Computed values

NaScS2 [R-3m, #166], (11-20)-oriented surface, film thickness 3.7 Å by r²SCAN+rVV10 -> conduction band minimum below the vacuum level 2.89 eV
C20H28N8Na2NiO6 [P-1, #2], (001)-oriented surface, top layer N (out of CN), then a half-occupied layer of H, C (out of CN), a half-occupied layer of H, C, N (out of CN), a half-occupied layer of H, H, C, N, C (out of CN) and H, from the bulk band edges by r²SCAN+rVV10 -> conduction band minimum below the vacuum level 2.10 eV
SrLa2RhO6 [P21/c, #14], (001)-oriented surface, top layer O, then O and SrRh, from the bulk band edges by HSE -> conduction band minimum below the vacuum level 2.15 eV
CsUAuSe3 [Cmcm, #63], (110)-oriented surface, film thickness 8.0 Å by r²SCAN -> conduction band minimum below the vacuum level 3.88 eV
RbAgF2 [R-3m, #166], (10-10)-oriented surface, film thickness 3.5 Å by GGA-PBEsol -> conduction band minimum below the vacuum level 2.70 eV
C13H13AgN4O3S [P-1, #2], (10-1)-oriented surface, top layer 2 H, then C2H and C3H, from the bulk band edges by HSE -> conduction band minimum below the vacuum level 2.86 eV
Ca2TiO4 [Pnma, #62], (110)-oriented surface, top layer 2 O, then TiO, from the bulk band edges by r²SCAN -> conduction band minimum below the vacuum level 2.35 eV
NaCaAlF6 [P321], (10-10) surface, ending in F over F, F and Ca, from the bulk band edges by r²SCAN -> conduction band minimum below the vacuum level 1.69 eV
CaCoN [P42/mmc], (001) surface, ending in half a plane of Ca over CoN, from the bulk band edges by r²SCAN (remark: The ionisation energy lies outside the usual range, so it may be wrong) -> conduction band minimum below the vacuum level 1.07 eV
KPrS2 [R-3m, #166], (0001)-oriented surface, top layer a half-occupied layer of K, then S, from the bulk band edges by HSE (remark: 4f levels left out) -> conduction band minimum below the vacuum level -0.20 eV
InGa3Al2N6 [P31m, #157], (10-10)-oriented surface, film thickness 9.6 Å by GGA-PBEsol -> conduction band minimum below the vacuum level 4.16 eV
cobalt(II) orthoborate (Co3(BO3)2) [Pnnm, #58], (010)-oriented surface, top layer O, then a half-occupied layer of B, 2 O and 3 Co, from the bulk band edges by HSE -> conduction band minimum below the vacuum level 4.35 eV
Mg3SSe2 [Immm, #71], (100)-oriented surface, film thickness 9.5 Å by DFT-LDA -> conduction band minimum below the vacuum level 4.21 eV
ZnReF6 [R-3], (11-20) surface, 12.9 Å film by GAM -> conduction band minimum below the vacuum level 5.03 eV
Rb2LiGaF6 [R-3m, #166], (11-20)-oriented surface, top layer 2 F, then Rb2LiGaF2, from the bulk band edges by HSE -> conduction band minimum below the vacuum level 1.10 eV
CuCoF4 [Cmmm, #65], (111)-oriented surface, top layer 2 F, then CuCo, from the bulk band edges by r²SCAN+U -> conduction band minimum below the vacuum level 6.17 eV
KTb2CuS4 [Cmcm], (011) surface, ending in S over K and Tb, from the bulk band edges by HSE (remark: 4f levels left out) -> conduction band minimum below the vacuum level 2.80 eV
Ag5SiO4 [Pnnm], (110) surface, ending in 2 O (out of Ag2O2) over 2 Ag (out of Ag2O2) and Si, from the bulk band edges by HSE -> conduction band minimum below the vacuum level 5.14 eV
Ba4HfRu3O12 [R-3m, #166], (10-11)-oriented surface, top layer a half-occupied layer of Hf, then Ba, from the bulk band edges by HSE -> conduction band minimum below the vacuum level 3.12 eV
FrAuSe [Cmcm, #63], (100)-oriented surface, film thickness 10.9 Å by GGA-PBEsol -> conduction band minimum below the vacuum level 2.57 eV
Pt3TeS2Se3 [Cm, #8], nanosheet, 2-layer by r²SCAN+D3(BJ) (remark: doubtful) -> conduction band minimum below the vacuum level 4.28 eV
VRhAs [Pnma, #62], (100)-oriented surface, top layer V, then Rh, from the bulk band edges by HSE -> conduction band minimum below the vacuum level 3.46 eV
Y2ScAlO6 [R-3, #148], (11-20)-oriented surface, film thickness 10.9 Å by N12 -> conduction band minimum below the vacuum level 2.03 eV
ordered In0.5Ga0.5N, (100) slab, ~8 Å thick ({11-20} of the parent hexagonal lattice), outermost In replaced by Y by HISS -> conduction band minimum below the vacuum level 2.11 eV
Ba4HfO6 [R-3c, #167], (01-12)-oriented surface, top layer O, then Ba and HfO, from the bulk band edges by r²SCAN -> conduction band minimum below the vacuum level 1.05 eV
CdInSbTe [R3m, #160], (11-20)-oriented surface, top layer CdInSbTe, then CdInSbTe, from the bulk band edges by r²SCAN+rVV10 -> conduction band minimum below the vacuum level 4.48 eV
BiMg2VO6 [Pnma, #62], (100)-oriented surface, top layer O, then O and V, from the bulk band edges by r²SCAN -> conduction band minimum below the vacuum level 4.80 eV
Sr2Zn2Sb2O [P63/mmc], (11-20) surface, ending in Sr2Zn2Sb2O over Sr2Zn2Sb2O, from the bulk band edges by HSE -> conduction band minimum below the vacuum level 2.74 eV
In2AlN3 [Cmc21], (310) surface, ending in N over In, from the bulk band edges by HSE -> conduction band minimum below the vacuum level 3.99 eV
La2OSe2 [Pnma, #62], (001)-oriented surface, top layer Se, then La, La, O, Se and Se, from the bulk band edges by r²SCAN+rVV10 -> conduction band minimum below the vacuum level 3.91 eV
Sr3Se2S [P-3m1, #164], (10-11)-oriented surface, top layer a half-occupied layer of S, then Sr, from the bulk band edges by r²SCAN+rVV10 -> conduction band minimum below the vacuum level 2.50 eV
La2NiO4 [P42/ncm], (112) surface, ending in O over half a plane of O and LaO, from the bulk band edges by HSE -> conduction band minimum below the vacuum level 1.27 eV